Calculated properties

Crystal	Space group	Functional	Remark	Result
NaSrTiRuO6	I-4, tetragonal	r2SCAN+rVV10	-	cell volume V 228.2 Å³; number of formula units Z 2
beta-cristobalite SiO2	I-42d	PBEsol+D3	doubtful: it relaxed to a cell whose proportions differ from the given one's by over 8%	volume of the conventional unit cell (Z = 4) 156.4 Å³
Ti5CuNi2	I4/mmm	PBEsol	-	conventional cell volume (16 atoms) 223.0 Å³
ordered In0.5Al0.5Sb	P3m1, trigonal	r2SCAN	-	volume of the conventional unit cell (4 atoms) 129.0 Å³